Calculations on AgBiSbAs5P8 (Pnma) with DFT-LDA yield a volume per atom of 23 A^3/atom.
Calculations on Mn2Co2RhSb (P4mm) with r2SCAN meta-GGA yield an E_form of -0.3 eV atom⁻¹.
With r2SCAN+rVV10, we obtain for Rb3AuPb2Sn2 (Pmmn) a B0 of 17 GPa.
With HSE06 hybrid DFT, we obtain for Be2PtS3 (P42/mmc) a computed E_gap of 2.5 eV.
Calculations on LiNiCoF6 (P42nm) with r2SCAN+U yield a maximum altermagnetic spin splitting of 0.18 eV, a mean altermagnetic band splitting of 0.029 eV and an energy of the lowest non-altermagnetic order relative to the lowest altermagnetic order of 2.8 meV per magnetic atom.
Calculations on Co4O3(AsO4)2 (P-1) (element: Co) with PBEsol+U+V yield a mean Hubbard parameter U from linear-response calculations of 7.87 eV, an average metal–ligand intersite Hubbard V from linear response of 1.21 eV and a d-projected weight at the valence-band maximum (VBM) within PBEsol+U+V of 8 %.
Calculations on γ-Mg2SiO4 (pressure: 7.5 GPa) with PET-MAD-S 1.6 (machine-learned potential) yield an average lattice thermal conductivity at 300 K of 47.05 W/(m·K) and a lattice thermal conductivity (κxx + κyy + κzz)/3 at 300 K with one isotope per element of 48.86 W/(m·K). When Mg2SiO4 (forsterite, Pnma) at ambient pressure is measured, the thermal conductivity is 3.3 W/(m K) (ceramic).
With r2SCAN meta-GGA, we obtain for MgSn2F6 (Pnnm) an E_form of -2.9 eV atom⁻¹.
Calculations on SrRe2P2 (I4/mmm) with r2SCAN meta-GGA yield an E_form of -0.6 eV atom⁻¹.
Calculations on LiGaF4 (C2221) with r2SCAN meta-GGA yield an E_form of -3.0 eV atom⁻¹.
With r2SCAN meta-GGA, we obtain for rhombohedral NaN3 a computed E_gap of 4.4 eV.
With r2SCAN+rVV10, we obtain for AcAlCl6 (P-4) a D_calc of 2.89 g/cm³ and a cohesive energy Ec of 4.23 eV atom⁻¹.
With r2SCAN, averaged at 300 K, we obtain for Sr3GeS4 (R3m) an average effective mass of holes of 0.45 m₀.
With r2SCAN meta-GGA, we obtain for Ir3Sn3B (P-62m) a total magnetic moment per atom of 0.0 Bohr magnetons per atom.
Calculations on L12 Ni3Ge with DFT-LDA (remark: doubtful) yield a D(E) averaged from about 0.2 eV below to about 0.2 eV above EF of 0.465 states/eV per atom.
With the Bethe-Salpeter equation (on r2SCAN's bands, from G0W0's gap), we obtain for Na3TaO4 (C2/c) (gap: G0W0) a computed excitation energy of the lowest bright exciton (using the G0W0 quasiparticle gap) of 5.80 eV.